Computed values

Formula & Symmetry & Functional & Remark & Result \\
\hline
tetragonal Pt$_4$B & P4/nmm & r²SCAN & - & cell volume V (10 atoms) 139.2 Å³ \\
Sc4InSnC2 & P-6m2 & HSE06 & - & cell volume V 146.8 Å³; number of atoms in the cell 8 \\
orthorhombic MoTiN & F222 & PET-OMat-S (machine-learned potential) & - & cell volume V 296.6 Å³; number of formula units Z 8 \\
monoclinic CuCdSr$_4$P$_2$As$_2$ & Cm & SevenNet-0 (machine-learned potential) & - & cell volume V 556.9 Å³; number of atoms in the cell 20 \\
LiLaSe2 & #166 & r²SCAN & - & cell volume V (hexagonal axes, 12 atoms) 313.6 Å³ \\
hexagonal TaTl$_3$S$_2$ & P$\bar{6}$m2 & r2SCAN+rVV10 & - & cell volume V (12 atoms) 283.4 Å³; volume per atom 23.62 Å³ \\
hexagonal VNbCN & P$\bar{6}$m2 & PET-OMat-S (machine-learned potential) & - & cell volume V 83.01 Å³; number of atoms in the cell 8 \\
PbSnSeTe & R-3m & r²SCAN & - & cell volume V (hexagonal axes, Z = 6) 741.4 Å³; volume per atom 30.89 Å³ \\
monoclinic Ga$_5$In$_6$ & C2/m & r²SCAN & - & cell volume V 510.6 Å³; number of formula units Z 2 \\
triclinic Cd$_2$GeSiAs$_4$ & P1 & r²SCAN & doubtful: two programs disagree under PBEsol & cell volume V 401.4 Å³; number of atoms in the cell 16 \\
Hf2SnN MAX phase & P63/mmc & r²SCAN & - & cell volume V (Z = 2) 132.9 Å³ \\
Rb2SrInSb2 & Ibam & r2SCAN+rVV10 & - & cell volume V (24 atoms) 962.9 Å³ \\